{"formula": "W5SiB2", "sg": "I4/mcm", "xc": "r2SCAN meta-GGA", "ρ [g/cc]": 15.96, "energy relative to competing phases [meV per atom]": -14, "cohesive energy of the solid [eV per atom]": 7.38, "total density of states (TDOS) at E_F [per eV per atom]": 0.48}
{"formula": "tin telluride", "sg": "Cmcm", "xc": "r²SCAN+rVV10", "ρ [g/cc]": 6.46, "energy relative to competing phases [meV per atom]": 26, "cohesive energy of the solid [eV per atom]": 3.24, "total density of states (TDOS) at E_F [per eV per atom]": 0.01, "expt.": "SnTe (Fm-3m): cohesive energy = 568 kJ/mol (heats of formation); SnTe (cubic, Fm-3m): density = 6.5 g/cm³ (298 K)"}
{"formula": "half-Heusler HfIrSb", "sg": "F-43m", "xc": "r²SCAN+rVV10", "ρ [g/cc]": 13.21, "energy relative to competing phases [meV per atom]": -273, "cohesive energy of the solid [eV per atom]": 6.72}
{"formula": "CsAg3S2", "sg": "P-3m1", "xc": "r²SCAN+rVV10", "ρ [g/cc]": 4.98, "energy relative to competing phases [meV per atom]": 21, "cohesive energy of the solid [eV per atom]": 3.23}
{"formula": "Cu3Au-type MnPt3", "xc": "r2SCAN meta-GGA", "ρ [g/cc]": 17.80, "energy relative to competing phases [meV per atom]": -41, "cohesive energy of the solid [eV per atom]": 5.58, "total density of states (TDOS) at E_F [per eV per atom]": 0.72}
{"formula": "dicalcium hexaborate", "sg": "C2", "xc": "DFT (PBE)", "ρ [g/cc]": 2.67, "energy relative to competing phases [meV per atom]": 98, "cohesive energy of the solid [eV per atom]": 6.54}
{"formula": "Ba5Bi2O9Br2", "sg": "R32", "xc": "DFT (PBEsol)", "ρ [g/cc]": 5.81}
{"formula": "LaPd2Zn", "sg": "Cmcm", "xc": "DFT (PBE)", "ρ [g/cc]": 8.67, "energy relative to competing phases [meV per atom]": 42, "cohesive energy of the solid [eV per atom]": 3.91, "total density of states (TDOS) at E_F [per eV per atom]": 0.43}
{"formula": "Na4PdAuH4", "sg": "P4/mmm", "xc": "r2SCAN meta-GGA", "ρ [g/cc]": 4.43, "energy relative to competing phases [meV per atom]": 44, "cohesive energy of the solid [eV per atom]": 2.39, "total density of states (TDOS) at E_F [per eV per atom]": 0.12}
{"formula": "Ba2CuO2Cl", "sg": "R3m", "xc": "r²SCAN+rVV10", "ρ [g/cc]": 4.54, "energy relative to competing phases [meV per atom]": 34, "cohesive energy of the solid [eV per atom]": 4.95}
{"formula": "NaGaS", "sg": "Cmcm", "xc": "r2SCAN meta-GGA", "ρ [g/cc]": 3.32, "cohesive energy of the solid [eV per atom]": 3.23}
{"formula": "URe2", "sg": "Cmcm", "xc": "DFT (PBE)", "ρ [g/cc]": 18.63, "energy relative to competing phases [meV per atom]": -12, "cohesive energy of the solid [eV per atom]": 7.33, "total density of states (TDOS) at E_F [per eV per atom]": 1.53}
{"formula": "sodium tetrathiovanadate", "sg": "I-43m", "xc": "r²SCAN+rVV10", "ρ [g/cc]": 2.43, "energy relative to competing phases [meV per atom]": 31, "cohesive energy of the solid [eV per atom]": 3.79}
{"formula": "NaGaAs", "sg": "P4/nmm", "xc": "r2SCAN meta-GGA", "ρ [g/cc]": 3.96, "cohesive energy of the solid [eV per atom]": 2.60, "total density of states (TDOS) at E_F [per eV per atom]": 0.202}
{"formula": "BaGaSiH", "sg": "P6_3mc", "xc": "r2SCAN meta-GGA", "ρ [g/cc]": 4.72, "cohesive energy of the solid [eV per atom]": 3.46}
{"formula": "half-Heusler YPdSb", "sg": "F-43m", "xc": "r²SCAN+rVV10", "ρ [g/cc]": 7.50, "energy relative to competing phases [meV per atom]": -130, "cohesive energy of the solid [eV per atom]": 5.10}
{"formula": "CsCl-type HfOs", "xc": "r2SCAN meta-GGA", "ρ [g/cc]": 17.93, "energy relative to competing phases [meV per atom]": -236, "cohesive energy of the solid [eV per atom]": 8.01, "total density of states (TDOS) at E_F [per eV per atom]": 0.13}
{"formula": "Sr6Si2NH", "sg": "I4/m", "xc": "r2SCAN meta-GGA", "ρ [g/cc]": 3.67, "energy relative to competing phases [meV per atom]": 14, "cohesive energy of the solid [eV per atom]": 3.31}
{"formula": "CoVO3", "sg": "Pna2_1", "xc": "r2SCAN meta-GGA", "ρ [g/cc]": 5.08, "energy relative to competing phases [meV per atom]": 26}
{"formula": "SrNb3O6", "sg": "P6_3/mcm", "xc": "r2SCAN meta-GGA", "ρ [g/cc]": 5.43, "energy relative to competing phases [meV per atom]": 12, "cohesive energy of the solid [eV per atom]": 6.68, "total density of states (TDOS) at E_F [per eV per atom]": 0.18}
{"formula": "Cd6Ti6O17(TeO3)", "sg": "P1", "xc": "r2SCAN meta-GGA", "ρ [g/cc]": 5.93, "energy relative to competing phases [meV per atom]": 73, "cohesive energy of the solid [eV per atom]": 5.18}
{"formula": "Mn2Ir", "sg": "I4/mmm", "xc": "r2SCAN meta-GGA", "ρ [g/cc]": 11.84, "cohesive energy of the solid [eV per atom]": 4.92, "total density of states (TDOS) at E_F [per eV per atom]": 0.329}
{"formula": "hcp scandium", "xc": "DFT (PBEsol)", "ρ [g/cc]": 3.159, "mean nearest-neighbour distance [Å]": 3.168, "cell length a [Å]": 3.277, "unit cell dimension c [Å]": 5.082, "mean Sc-site bond distance (CN = 12) [Å]": 3.223, "expt.": "density = 2.99 g/cm³ (hex), a = 3.308, c = 5.267 Å (hcp, 298 K)"}
{"formula": "Tl2Ag2ZrS4", "sg": "C222", "xc": "r²SCAN+rVV10", "ρ [g/cc]": 6.09, "energy relative to competing phases [meV per atom]": 74, "cohesive energy of the solid [eV per atom]": 4.01}